First-principles data

With r2SCAN with HSE06 band edges, we obtain for an O monovacancy in magnesium metagermanate ilmenite a zero-phonon energy for hole capture at a centre of charge +1 of 3.14 eV, a Franck–Condon shift for hole capture at charge +1 of 1.57 eV, a mean energy of the phonons coupled to hole capture by a centre of charge +1 of 52 meV, a lower bound on the HR factor for hole capture at charge +1 of 30.5, a classical nonradiative hole-trapping barrier (defect charge +1 before capture) of 0.39 eV and an emission peak energy for radiative hole capture in charge state +1 of 1.56 eV. Calculations on a ScAl3(111) (Pm-3m)/MoSe2(0001) (P63/mmc) junction with r2SCAN+rVV10 yield a shortest distance across the interface of 2.78 Å and an interface dipole (ID) of -0.12 eV. With r2SCAN+rVV10, we obtain for a HfW2(110) (Fd-3m)/ZnS(110) (F-43m) junction (remark: this method failed a lab check: work of separation) a work of interfacial separation of 2.76 J/m². Calculations on C9H14GdN3O10 in P-1 with r2SCAN+rVV10 yield a theoretical VBM–CBM gap of 4.84 eV. With r2SCAN, we obtain for CeHf7O16 in P1 (remark: signs depend on the cell's orientation) an electronic EO coefficient r32^el of -0.62 pm/V, an electronic EO coefficient r31^el of -0.51 pm/V, an electronic EO coefficient r61^el of 0.81 pm/V, an electronic EO coefficient r12^el of 0.84 pm/V, an electronic EO coefficient r62^el of 0.47 pm/V and an electronic EO coefficient r43^el of -0.61 pm/V. With BEEF-vdW, we obtain for NiPd8RuV2 in C2/m (+2.4% [010] uniaxial strain) a N(E) within ~0.4 eV of EF of 1.153 states/eV per atom. Calculations on H2I3Na in Cmc21 with r2SCAN+rVV10 yield an energy of cohesion of 2.14 eV/atom, a ρ of 3.63 g/cc and a formation energy per atom including spin-orbit coupling of -0.437 eV/atom. Calculations on Mn3Al4Cr2O12 in C2/m with r2SCAN+U yield a splitting between the top valence band and the next same-spin band of 0.00 eV.